According to r2SCAN, LaMnN2 [#59] has a heat capacity Cv at 50 K of 13.2 J/(mol K), a heat capacity Cv at 100 K of 37.6 J/(mol K), a heat capacity Cv at 200 K of 68.4 J/(mol K), a heat capacity Cv at 298 K of 82.4 J/(mol K), a heat capacity Cv at 600 K of 94.4 J/(mol K) and a heat capacity Cv at 1000 K of 98.0 J/(mol K).